DFT results

At the r2SCAN+rVV10 level, MgCd2Pb3O6 (Imm2) shows a unit-cell volume of 843.4 Å³ and a number of formula units Z of 4. According to DFT-PBEsol, monoclinic V₃Nb₃CN₅ (Cm) has a unit-cell volume of 228.4 Å³, a number of formula units Z of 2 and a volume per atom of 9.518 Å³. According to MACE-MPA-0+D3(BJ) (machine-learned potential), trigonal WMoS₃Te (P3m1) has a unit-cell volume of 115.2 Å³ and a number of formula units Z of 1. According to DFT-PBEsol, trigonal PbRu₂O₆ (P3̄1m) has a unit-cell volume (Z = 1) of 118.7 Å³. At the HSE06+D3 level, rhombohedral zirconium(IV) selenide (R3̄m) shows a unit-cell volume (hexagonal axes) of 221.4 Å³ and a number of atoms in the cell of 9. According to DFT-PBE, tetragonal InYAs₂N₄ (P4̄m2) has a unit-cell volume (Z = 1) of 107.1 Å³ and a volume per atom of 13.39 Å³. According to DFT-PBE, Cu3PBi (Pmm2) has a unit-cell volume of 93.18 Å³ and a number of formula units Z of 1. At the rigid-ion Morse (force field) level, tetragonal ordered Ba₀.₂₅Sr₀.₂₅Ca₀.₅O (P4/mmm) shows a unit-cell volume (8 atoms) of 131.3 Å³. According to DFT-r2SCAN, TiNb2 (Cmcm) has a unit-cell volume (12 atoms) of 211.8 Å³. At the DFT-PBEsol level, trigonal PdCuSn₂ (P3̄m1) shows a unit-cell volume of 227.8 Å³ and a number of atoms in the cell of 12. According to DFT-r2SCAN, Zr3Mo2 (I4/mmm) has a unit-cell volume of 196.8 Å³ and a number of formula units Z of 2. According to DFT-r2SCAN, tetragonal Y₂Ni₃IrGe₄ (P4̄m2) has a unit-cell volume (10 atoms) of 161.4 Å³. At the DFT-r2SCAN level, Ta2GeSiAs2 (P-4m2) shows a unit-cell volume (6 atoms) of 98.94 Å³ and a volume per atom of 16.49 Å³. According to DFT-PBEsol, trigonal B₆AsN₅ (P31m) has a unit-cell volume of 84.00 Å³, a number of formula units Z of 1 and a volume per atom of 7.000 Å³. According to PET-OMAD-S (machine-learned potential), triclinic ordered Cs₀.₅K₀.₅SbS₀.₅Se₁.₅ (P1) has a unit-cell volume of 284.9 Å³, a number of atoms in the cell of 8 and a volume per atom of 35.61 Å³. At the GFN1-xTB (tight binding) level, α-titanium (P6₃/mmc) shows a unit-cell volume of 36.45 Å³ and a number of atoms in the cell of 2. At the r2SCAN+rVV10 level, monoclinic Ba₃Ta₂Se₉ (P2₁/c) shows a unit-cell volume (56 atoms) of 1594 Å³. At the DFT (LDA) level, hexagonal TaCuNi (P6₃/mmc) shows a unit-cell volume (6 atoms) of 77.37 Å³. According to r2SCAN+D3, fluorite-type lutetium dihydride has a unit-cell volume of 122.6 Å³, a number of formula units Z of 4 and a volume per atom of 10.22 Å³. At the DFT-PBEsol level, rhombohedral RuCuAl₄ (R3̄m) shows a unit-cell volume (hexagonal axes) of 293.1 Å³, a number of formula units Z of 3 and a volume per atom of 16.28 Å³. According to DFT-HSE06, rhombohedral SrTl₂MoWO₈ (R3m) has a unit-cell volume (hexagonal axes) of 709.8 Å³ and a number of atoms in the cell of 39. At the r2SCAN+rVV10 level, cubic caesium aluminate (Fd3̄m) shows a unit-cell volume (32 atoms) of 531.2 Å³. At the DFT-r2SCAN level, rhombohedral Nb₂CSb (R3̄m) shows a unit-cell volume (hexagonal axes, 12 atoms) of 194.6 Å³. At the AM05 level, tetragonal HfNiCuSi₂ (I4̄m2) shows a unit-cell volume of 134.5 Å³ and a number of formula units Z of 2. At the r2SCAN+rVV10 level, monoclinic Ba₂Ag₂Sn (C2/c) shows a unit-cell volume (Z = 4) of 603.8 Å³. According to DFT-PBEsol, CsLiZnF6 (P312) has a unit-cell volume (9 atoms) of 146.1 Å³ and a volume per atom of 16.23 Å³. At the DFT-PBEsol level, rhombohedral Li₂SrAg₂P₂ (R3̄m) shows a unit-cell volume (hexagonal axes) of 374.3 Å³ and a number of formula units Z of 3. According to DFT (LDA), tetragonal Sc₂RuCo (P4/mmm) has a unit-cell volume of 58.82 Å³, a number of formula units Z of 1 and a volume per atom of 14.70 Å³. At the PET-OMAD-S (machine-learned potential) level, tetragonal CdHgZn₂S₄ (P4̄2m) shows a unit-cell volume of 175.5 Å³ and a number of formula units Z of 1. According to PET-OMat-S (machine-learned potential), rhombohedral PdAu₂In₄ (R3̄m) has a unit-cell volume (hexagonal axes) of 488.6 Å³ and a number of atoms in the cell of 21. According to DFT-PBEsol, monoclinic PbGe₃SSe₃ (Cm) has a unit-cell volume of 366.6 Å³ and a number of formula units Z of 2. At the PET-OMat-S (machine-learned potential) level, post-perovskite calcium iridate shows a unit-cell volume (20 atoms) of 232.7 Å³.